Simulation summary

| compound | space group | theory | electronic density of states at the Fermi level N(E_F) [per eV per atom] |
|---|---|---|---|
| CrAm2TaO6 | C2/m | r2SCAN+U | 0.077 |
| In3Ga2Sn3 | Immm | r2SCAN | 0.47 |
| Sc4NiRu2In | R-3m | r2SCAN | 0.39 |
| K3Mn2O8 | C2/m | r2SCAN+U | 0.29 |
| BaCuAuSn2 | I-4m2 | r2SCAN | 0.36 |
| Zr3GeC | Cmcm | r2SCAN | 0.49 |
| Ca3Cu4Ge4 | Immm | r2SCAN | 0.44 |
| TaW8 | I4/mmm | r2SCAN | 0.35 |
| LaZnAl3 | I-4m2 | r2SCAN | 0.22 |
| Y3Mg3CuAg2 | P-62m | r2SCAN | 0.79 |
| BaRhBi | C2/m | r2SCAN+rVV10 | 0.38 |
| VW2B2 | P4/mbm | r2SCAN | 0.41 |
| Ca2Al3Si4 | Cmc2_1 | r2SCAN | 0.34 |
| neptunium diarsenide | P4/nmm | r2SCAN | 0.39 |
| Cu3GeCl2F6 | C2/m | r2SCAN+U | 0.20 |
| Ca2MgZn | P4/mmm | r2SCAN | 0.66 |
| Ni7ZnSb2As2 | I4/mmm | r2SCAN | 0.61 |
| LaRu2CP | Cmcm | r2SCAN | 0.33 |
| LaIrIn | C2/m | r2SCAN | 0.42 |
| SrRhPt2Ga4 | R-3m | r2SCAN | 0.48 |
| La8Ir3AsTe4 | R-3m | r2SCAN+rVV10 | 0.57 |
| Sr5Mg4Ag | P4/mmm | r2SCAN | 0.86 |
| CrFe2Rh3 | Cmmm | r2SCAN | 0.74 |
| CrCu7 | Fm-3m | r2SCAN | 0.33 |